1. thortveitite-type In₂Ge₂O₇: r²SCAN+rVV10 unit cell volume 284.0 Å³, number of formula units Z 2, volume per atom 12.91 Å³
2. trigonal LaTiO₃ (P3m1): MACE-MPA-0 (machine-learned potential) unit-cell volume 67.86 Å³, number of formula units Z 1
3. orthorhombic Ca₂Ni₃Ga₅ (Ibam): r2SCAN meta-GGA cell volume V (Z = 4) 666.0 Å³
4. rhombohedral TiHfCN (R3m): MACE-MPA-0 (machine-learned potential) unit cell volume (hexagonal axes, Z = 3) 132.0 Å³
5. monoclinic GaAl₂AsSb₂ (Cm): DFT (PBEsol) volume of the conventional unit cell 321.0 Å³, number of atoms in the cell 12, volume per atom 26.75 Å³
6. rhombohedral Na₂PtP (R3m): r2SCAN meta-GGA cell volume (hexagonal axes, 12 atoms) 228.4 Å³, volume per atom 19.03 Å³
7. tetragonal FePt₄Zn (P4/mmm): MACE-MPA-0 (machine-learned potential) unit cell volume 88.37 Å³, number of formula units Z 1
8. trigonal TiSnS₃Se (P3m1): DFT-LDA conventional cell volume (6 atoms) 121.9 Å³
9. orthorhombic BaCaZr₂O₆ (Amm2): DFT (PBE) cell volume 296.4 Å³, number of formula units Z 2, volume per atom 14.82 Å³
10. cubic GdAgPb₆ (Fm-3m): r2SCAN meta-GGA volume of the conventional unit cell (Z = 4) 911.0 Å³
11. cubic AsH₃ (P2₁3): r²SCAN+D4 unit cell volume (Z = 4) 242.6 Å³
12. tetragonal CaHfIr (P4/nmm): SOGGA11 cell volume V (6 atoms) 154.4 Å³
13. tetragonal Cd₂Al₄SnGeAs₈ (P-42m): r²SCAN+rVV10 cell volume V (16 atoms) 390.7 Å³, volume per atom 24.42 Å³
14. triclinic Cs₂AlGaC₄O₁₂ (P-1): HSE06 hybrid DFT unit cell volume 270.1 Å³, number of atoms in the cell 20, volume per atom 13.51 Å³
15. tetragonal Ni₃Zn (I4/mmm): DFT (PBEsol) volume of the conventional unit cell 87.13 Å³, number of atoms in the cell 8
16. SrAu2MgSn (I-4m2): HSE06 hybrid DFT unit-cell volume (Z = 2) 244.6 Å³
17. cubic MgRu₂ (Fd-3m): PW91 volume of the conventional unit cell 385.4 Å³, number of formula units Z 8
18. triclinic FeZnC₂O₆ (P-1): PBE+U unit cell volume 100.1 Å³, number of formula units Z 1
19. antifluorite Li₂S (Fm-3m): DFT (PBEsol) cell volume V (12 atoms) 180.5 Å³
20. rock-salt SnTe (Fm-3m): SG4 unit-cell volume (Z = 4) 243.8 Å³
21. rhombohedral CdGeN₂ (R-3m): HSEsol volume of the conventional unit cell (hexagonal axes, 12 atoms) 127.1 Å³, volume per atom 10.59 Å³
22. cubic Rb₃Bi: r2SCAN meta-GGA unit cell volume 729.9 Å³, number of formula units Z 4, volume per atom 45.62 Å³
23. tetragonal CuGaI₄ (I-4): PET-OMat-S+D3(BJ) (machine-learned potential) unit cell volume 414.8 Å³, number of atoms in the cell 12
24. zinc-blende HgSe (F-43m): mBEEF unit cell volume 236.7 Å³, number of formula units Z 4